formula; space group; method; m_e* [mₑ]
Rb₂SrSnO₄; No. 82; DFT-r2SCAN; 0.44
K₂Li₂PbO₄; No. 12; DFT-r2SCAN; 0.48
C6H4N2O7; P21; r2SCAN+rVV10; 4.60
(NH₄)₂TiP₄O₁₃; No. 2; r2SCAN+rVV10; 27.00